First-principles data

formula; space group; method; unscreened intraband plasma energy [eV]; lowest principal unscreened plasma frequency [eV]; position of the lowest plasmon resonance [eV]; onset of interband transitions [eV]; spectral width of the transmission window above the plasmon [eV]; solar absorptivity of the opaque material [%]
Ac2 Ag1 O4; #139; DFT-r2SCAN; 3.21; 0.07; 1.83; 3.27; 1.44; 68